compound	space group	theory	remark	bulk over shear modulus	longitudinal sound speed [km/s]	transverse sound speed [km/s]	mean sound speed [km/s]	Debye temperature [K]	minimum lattice thermal conductivity [W/(m K)]
SrNi2P4	I4/mmm	DFT (r2SCAN)	metallic, and in good metals electrons carry most of the heat	2.26	6.20	3.27	3.65	424	1.1
F6Fr2ScTl	Fm-3m	DFT (r2SCAN)	-	2.54	3.01	1.53	1.71	185	0.44
C2H8MnN10	P21	r2SCAN+rVV10	-	2.54	4.38	2.23	2.49	346	1.1
CuMg2Sc2	I4/mmm	DFT (r2SCAN)	metallic, and in good metals electrons carry most of the heat	1.69	5.64	3.25	3.60	391	0.90
Sc3CoAu2	P4/mmm	DFT (r2SCAN)	metallic, and in good metals electrons carry most of the heat	2.42	4.37	2.26	2.53	286	0.72
Co3Hf2V	R-3m	DFT (r2SCAN)	metallic, and in good metals electrons carry most of the heat	2.22	5.23	2.78	3.10	385	1.0
Cu2Ir	C2/m	DFT (r2SCAN)	metallic, and in good metals electrons carry most of the heat	2.68	4.77	2.38	2.67	342	0.98
Cu2Y3	P4/mbm	DFT (r2SCAN)	metallic, and in good metals electrons carry most of the heat	2.44	4.20	2.16	2.42	251	0.58
C3V5Zn2	R-3m	DFT (r2SCAN)	metallic, and in good metals electrons carry most of the heat	1.47	7.56	4.51	5.00	663	1.8
GeLa5Sn2	Pbam	DFT (r2SCAN)	metallic, and in good metals electrons carry most of the heat	1.97	3.62	1.99	2.22	205	0.41
Ag2BaGa2	P4/nmm	DFT (r2SCAN)	metallic, and in good metals electrons carry most of the heat	4.50	3.19	1.32	1.49	155	0.40
ordered YGe0.75Si0.25	Pmm2	DFT (r2SCAN)	metallic, and in good metals electrons carry most of the heat	1.38	5.56	3.37	3.72	393	0.86
Al16Os7Sc6	Fm-3m	DFT (r2SCAN)	metallic, and in good metals electrons carry most of the heat	1.75	6.09	3.46	3.85	453	1.1
F4Pd	Fdd2	DFT (r2SCAN)	-	1.86	3.75	2.10	2.33	299	0.82
C40H24N2Ni2O10	P-1	r2SCAN+rVV10	-	2.65	3.79	1.90	2.13	283	0.84
C3NSe3Y8	R-3m	DFT (r2SCAN)	metallic, and in good metals electrons carry most of the heat	1.45	5.96	3.57	3.95	428	0.97
In2S2Se2Sr	Cccm	r2SCAN+rVV10	-	1.72	3.73	2.13	2.37	234	0.49
BiCrPd6	P4/mmm	DFT (r2SCAN)	metallic, and in good metals electrons carry most of the heat	3.30	4.31	2.00	2.25	266	0.73
Ga5PdY3	P-62m	DFT (r2SCAN)	metallic, and in good metals electrons carry most of the heat	1.46	5.12	3.06	3.39	374	0.86
C12H16N4NiO4S	C2/c	r2SCAN+rVV10	-	2.59	3.98	2.01	2.25	318	1.0
NbNiRuGa	I-4m2	DFT (r2SCAN)	metallic, and in good metals electrons carry most of the heat	3.38	5.66	2.60	2.93	363	1.0
CaGa2Ir2	I4/mmm	DFT (r2SCAN)	metallic, and in good metals electrons carry most of the heat	2.49	4.20	2.15	2.41	273	0.69
Co3SiU2	P63/mmc	DFT (r2SCAN)	metallic, and in good metals electrons carry most of the heat	2.19	4.72	2.51	2.81	346	0.93
Al4Ge2Mo3	C2	DFT (r2SCAN)	metallic, and in good metals electrons carry most of the heat	1.66	6.77	3.91	4.34	524	1.3
CrNb2Ru	Fm-3m	DFT (r2SCAN)	metallic, and in good metals electrons carry most of the heat	2.49	6.29	3.22	3.60	433	1.2
C2H10MgN8O4	P21/c	r2SCAN+rVV10	-	2.64	5.08	2.55	2.86	412	1.3
Ni3S2	Cmcm	DFT (r2SCAN)	metallic, and in good metals electrons carry most of the heat	2.53	5.67	2.88	3.23	418	1.2
Ba2In3Pt2Sn	Cm	DFT (r2SCAN)	metallic, and in good metals electrons carry most of the heat	2.19	3.18	1.69	1.89	187	0.40
Cu2HgS4Si	Pmn21	DFT (r2SCAN)	-	2.62	4.79	2.41	2.70	300	0.75
In11La3Ni	P4/mmm	DFT (r2SCAN)	metallic, and in good metals electrons carry most of the heat	1.94	3.64	2.01	2.24	227	0.49
Sr2Mg3AlSn4	P-4m2	DFT (r2SCAN)	metallic, and in good metals electrons carry most of the heat	4.17	3.54	1.51	1.71	168	0.40
K2Fe(SO4)2·2H2O	P-1	r2SCAN+U	-	2.04	4.69	2.55	2.85	373	1.1